Zr10CrSb5 in I422
functional: r2SCAN
modulus of rigidity: 57.3 GPa
E: 147 GPa
Poisson's ratio (μ): 0.29
density: 7.46 g/cc
bulk modulus of elasticity: 114 GPa
elastic anisotropy (universal index): 0.41